Y3Ni8Pd in R3m, No. 160 | DFT (r2SCAN) | electric field gradient Vzz at Pd: -0.20 ×10²¹ V/m² | EFG asymmetry parameter η at the Pd site: 0.00 | Pd NQCC (absolute value): 3.16 MHz | highest Pd NQR frequency: 0.947 MHz
HfCo12B6 in R-3m, No. 166 | DFT (r2SCAN) | electric field gradient Vzz at Hf: -16.6 ×10²¹ V/m² | EFG asymmetry parameter η at the Hf site: 0.00 | Hf NQCC (absolute value): 1355 MHz | highest Hf NQR frequency: 290 MHz | electric field gradient Vzz at B: 0.84 ×10²¹ V/m² | EFG asymmetry parameter η at the B site: 0.70
LaPdP in P63/mmc, No. 194 | DFT (r2SCAN) | electric field gradient Vzz at P: -3.81 ×10²¹ V/m² | EFG asymmetry parameter η at the P site: 0.00
Ru3Ge7 in Im-3m, No. 229 | DFT (r2SCAN) | electric field gradient Vzz at Ru: -8.77 ×10²¹ V/m² | EFG asymmetry parameter η at the Ru site: 0.00 | Ru NQCC (absolute value): 97.5 MHz | highest Ru NQR frequency: 29.3 MHz
Tl3Ce2VSe6 in C2/m, No. 12 | r2SCAN+rVV10 | electric field gradient Vzz at V: -2.16 ×10²¹ V/m² | EFG asymmetry parameter η at the V site: 0.31 | V NQCC (absolute value): 2.72 MHz | highest V NQR frequency: 0.577 MHz
LaYPd5Ga2 in P4/mmm, No. 123 | DFT (r2SCAN) | electric field gradient Vzz at La: -1.67 ×10²¹ V/m² | EFG asymmetry parameter η at the La site: 0.00 | La NQCC (absolute value): 8.33 MHz | highest La NQR frequency: 1.79 MHz | electric field gradient Vzz at Y: -4.23 ×10²¹ V/m² | EFG asymmetry parameter η at the Y site: 0.00
CsYbSe2 in P63/mmc | r2SCAN+rVV10 | electric field gradient Vzz at Cs: -15.7 ×10²¹ V/m² | EFG asymmetry parameter η at the Cs site: 0.01 | Cs NQCC (absolute value): 1.30 MHz | highest Cs NQR frequency: 0.279 MHz | electric field gradient Vzz at Se: 2.67 ×10²¹ V/m² | EFG asymmetry parameter η at the Se site: 0.08
MgInSn2Se5 in Cmc21, No. 36 | r2SCAN+rVV10 | electric field gradient Vzz at Mg: -0.14 ×10²¹ V/m² | EFG asymmetry parameter η at the Mg site: 0.36 | Mg NQCC (absolute value): 0.682 MHz | highest Mg NQR frequency: 0.200 MHz | electric field gradient Vzz at In: 7.19 ×10²¹ V/m² | EFG asymmetry parameter η at the In site: 0.46
V4Mn3Ga in Pmmm, No. 47 | DFT (r2SCAN) | electric field gradient Vzz at Ga: -2.15 ×10²¹ V/m² | EFG asymmetry parameter η at the Ga site: 0.75 | Ga NQCC (absolute value): 8.88 MHz | highest Ga NQR frequency: 4.83 MHz
LaPd2Au in Pmma, No. 51 | DFT (r2SCAN) | electric field gradient Vzz at La: 1.94 ×10²¹ V/m² | La NQCC (absolute value): 9.69 MHz | highest La NQR frequency: 1.98 MHz
BaFe2(PO4)2 in P3121, No. 152 | r2SCAN+U | electric field gradient Vzz at P: 0.70 ×10²¹ V/m² | EFG asymmetry parameter η at the P site: 0.31
Ag2MgFeF7 in Imma, No. 74 | r2SCAN+U | electric field gradient Vzz at Mg: -1.06 ×10²¹ V/m² | EFG asymmetry parameter η at the Mg site: 0.15 | Mg NQCC (absolute value): 5.12 MHz | highest Mg NQR frequency: 1.53 MHz | electric field gradient Vzz at Fe: 2.20 ×10²¹ V/m² | EFG asymmetry parameter η at the Fe site: 0.37
RbInUBr6 in P-31c, No. 163 | r2SCAN+U | electric field gradient Vzz at Rb: 1.01 ×10²¹ V/m² | EFG asymmetry parameter η at the Rb site: 0.00 | Rb NQCC (absolute value): 3.27 MHz | highest Rb NQR frequency: 1.63 MHz | electric field gradient Vzz at In: 1.60 ×10²¹ V/m² | EFG asymmetry parameter η at the In site: 0.00
BiWO4F in C2/m, No. 12 | DFT (r2SCAN) | electric field gradient Vzz at F: 7.81 ×10²¹ V/m² | EFG asymmetry parameter η at the F site: 0.22
CeCd(PO4)2 in I-4m2, No. 119 | DFT (r2SCAN) | electric field gradient Vzz at Ce: -8.95 ×10²¹ V/m² | EFG asymmetry parameter η at the Ce site: 0.00 | electric field gradient Vzz at Cd: -1.43 ×10²¹ V/m² | EFG asymmetry parameter η at the Cd site: 0.00
C4H4N4O2Zn in P21/c, No. 14 | r2SCAN+rVV10 | electric field gradient Vzz at Zn: -4.38 ×10²¹ V/m² | EFG asymmetry parameter η at the Zn site: 0.97 | Zn NQCC (absolute value): 12.9 MHz | highest Zn NQR frequency: 3.44 MHz
C26H32Cl2MnN4O2 in P-1, No. 2 | r2SCAN+rVV10 | electric field gradient Vzz at Mn: -2.22 ×10²¹ V/m² | EFG asymmetry parameter η at the Mn site: 0.79 | Mn NQCC (absolute value): 17.7 MHz | highest Mn NQR frequency: 4.84 MHz | electric field gradient Vzz at O: -12.7 ×10²¹ V/m² | EFG asymmetry parameter η at the O site: 0.75
ZrPd5Si in P4/mmm | DFT (r2SCAN) | electric field gradient Vzz at Zr: 0.38 ×10²¹ V/m² | EFG asymmetry parameter η at the Zr site: 0.00 | Zr NQCC (absolute value): 1.61 MHz | highest Zr NQR frequency: 0.483 MHz | electric field gradient Vzz at Si: 0.74 ×10²¹ V/m² | EFG asymmetry parameter η at the Si site: 0.00
MgPt7As2 in I4/mmm, No. 139 | DFT (r2SCAN) | electric field gradient Vzz at Mg: -0.05 ×10²¹ V/m² | EFG asymmetry parameter η at the Mg site: 0.00 | Mg NQCC (absolute value): 0.238 MHz | highest Mg NQR frequency: 0.071 MHz | electric field gradient Vzz at As: 1.09 ×10²¹ V/m² | EFG asymmetry parameter η at the As site: 0.00
FrRb2SiF7 in P4/mbm, No. 127 | DFT (r2SCAN) | electric field gradient Vzz at Si: -0.51 ×10²¹ V/m² | EFG asymmetry parameter η at the Si site: 0.49
KCdRuCl6 in P312 | r2SCAN+rVV10 | electric field gradient Vzz at K: -1.21 ×10²¹ V/m² | EFG asymmetry parameter η at the K site: 0.00 | K NQCC (absolute value): 1.77 MHz | highest K NQR frequency: 0.884 MHz | electric field gradient Vzz at Cd: 3.34 ×10²¹ V/m² | EFG asymmetry parameter η at the Cd site: 0.00
Ni2RhPt6 in C2/m, No. 12 | DFT (r2SCAN) | electric field gradient Vzz at Ni: -1.82 ×10²¹ V/m² | EFG asymmetry parameter η at the Ni site: 0.60 | Ni NQCC (absolute value): 7.13 MHz | highest Ni NQR frequency: 3.77 MHz | electric field gradient Vzz at Rh: -4.78 ×10²¹ V/m²
Tl2GeSe2S in C2/m, No. 12 | r2SCAN+rVV10 | electric field gradient Vzz at Ge: 5.23 ×10²¹ V/m² | EFG asymmetry parameter η at the Ge site: 0.91 | Ge NQCC (absolute value): 24.8 MHz | highest Ge NQR frequency: 3.84 MHz | electric field gradient Vzz at S: -14.3 ×10²¹ V/m² | EFG asymmetry parameter η at the S site: 0.58
Ni2ZrGe in Cmcm, No. 63 | DFT (r2SCAN) | electric field gradient Vzz at Ni: -2.14 ×10²¹ V/m² | EFG asymmetry parameter η at the Ni site: 0.37 | Ni NQCC (absolute value): 8.40 MHz | highest Ni NQR frequency: 4.29 MHz | electric field gradient Vzz at Zr: -3.38 ×10²¹ V/m² | EFG asymmetry parameter η at the Zr site: 0.87
Ti3NbN in Pm-3m, No. 221 | DFT (r2SCAN) | electric field gradient Vzz at Ti: -6.39 ×10²¹ V/m² | EFG asymmetry parameter η at the Ti site: 0.00 | Ti NQCC (absolute value): 38.2 MHz | highest Ti NQR frequency: 8.18 MHz | electric field gradient Vzz at Nb: 0.00 ×10²¹ V/m² | electric field gradient Vzz at N: 0.00 ×10²¹ V/m²
Sc3CoB7 in Cmcm, No. 63 | DFT (r2SCAN) | electric field gradient Vzz at Co: 1.70 ×10²¹ V/m² | EFG asymmetry parameter η at the Co site: 0.62 | Co NQCC (absolute value): 17.3 MHz | highest Co NQR frequency: 3.55 MHz
MoNi2Rh in Pnma, No. 62 | DFT (r2SCAN) | electric field gradient Vzz at Mo: 2.79 ×10²¹ V/m² | EFG asymmetry parameter η at the Mo site: 0.05 | Mo NQCC (absolute value): 1.48 MHz | highest Mo NQR frequency: 0.445 MHz | electric field gradient Vzz at Rh: 1.90 ×10²¹ V/m² | EFG asymmetry parameter η at the Rh site: 0.96
Ba5In2Sb in I4/mcm, No. 140 | DFT (r2SCAN) | electric field gradient Vzz at In: 5.84 ×10²¹ V/m² | EFG asymmetry parameter η at the In site: 0.32 | In NQCC (absolute value): 109 MHz | highest In NQR frequency: 18.0 MHz | electric field gradient Vzz at Sb: 3.17 ×10²¹ V/m² | EFG asymmetry parameter η at the Sb site: 0.00
Y2RuIrAl in Imm2, No. 44 | DFT (r2SCAN) | electric field gradient Vzz at Y: -7.50 ×10²¹ V/m² | EFG asymmetry parameter η at the Y site: 0.33 | electric field gradient Vzz at Ru: -17.2 ×10²¹ V/m² | EFG asymmetry parameter η at the Ru site: 0.31 | Ru NQCC (absolute value): 191 MHz | highest Ru NQR frequency: 56.2 MHz
Rb2CdCl2F2 in I4/mmm, No. 139 | r2SCAN+rVV10 | electric field gradient Vzz at Rb: 1.78 ×10²¹ V/m² | EFG asymmetry parameter η at the Rb site: 0.00 | Rb NQCC (absolute value): 5.73 MHz | highest Rb NQR frequency: 2.87 MHz | electric field gradient Vzz at Cd: -4.18 ×10²¹ V/m² | EFG asymmetry parameter η at the Cd site: 0.00
Sc2AgGa2 in P4/mbm | DFT (r2SCAN) | electric field gradient Vzz at Ga: -6.78 ×10²¹ V/m² | EFG asymmetry parameter η at the Ga site: 0.28 | Ga NQCC (absolute value): 28.0 MHz | highest Ga NQR frequency: 14.2 MHz
LaSeCl in Pnma, No. 62 | r2SCAN+rVV10 | electric field gradient Vzz at La: 1.66 ×10²¹ V/m² | EFG asymmetry parameter η at the La site: 0.02 | La NQCC (absolute value): 8.28 MHz | highest La NQR frequency: 1.77 MHz | electric field gradient Vzz at Se: -5.72 ×10²¹ V/m² | EFG asymmetry parameter η at the Se site: 0.14